hafnium tantalum carbide HfTa₂C₃ [P3̄m1] / r²SCAN / unit cell volume (12 atoms) 138.3 Å³